When Fe_{Y} in pyrochlore Y₂Ge₂O₇ (growth conditions most conducive to defect formation) is calculated with r²SCAN with HSE06 band edges, the formation energy at the VBM for charge state -1 is 3.80 eV and the formation energy at the VBM for charge state -2 is 9.23 eV. When Ni(001) on TiO2(101) (rutile structure) is calculated with r²SCAN+rVV10, the interfacial spacing d is 1.55 angstrom. We ran DFT (r2SCAN) on Hf₈C₃N₂ [No. 12] and found that its elastic constant C11 is 368 GPa, its elastic constant C12 is 96.0 GPa, its elastic constant C13 is 94.5 GPa, its elastic constant C22 is 369 GPa, its elastic constant C23 is 94.0 GPa and its elastic constant C33 is 343 GPa. We ran r²SCAN with hybrid band edges on the amorphous HfMgO₃/4H-SiC heterojunction (remark: a learned potential made the glass) and found that its hole barrier from 4H-SiC into HfMgO₃ is 2.394 eV. When hexagonal Laves phase Os₂Pu is calculated with DFT (r2SCAN) (remark: metallic, and in good metals electrons carry most of the heat), the bulk/shear modulus ratio is 5.00, the longitudinal speed of sound is 3.81 km/s, the shear wave velocity is 1.51 km/s, the v_m is 1.71 km/s, the θ_Debye is 195 K and the κ_min is 0.55 W m⁻¹ K⁻¹. We ran HSEsol on AlMnSi [No. 62] (remark: doubtful) and found that its m_h* (harmonic average over directions) is 0.997 mₑ. We ran DFT (r2SCAN) on Sn₂Cr₃Se₈ [No. 12] and found that its theoretical E_g is 0.00 eV. We ran hybrid DFT (HSE06) on Pt₅Ag₃ [No. 38] (fixed Ag₃Au₅ cell) and found that its D(E) averaged from about 0.2 eV below to about 0.2 eV above E_F is 0.476 states/eV per atom.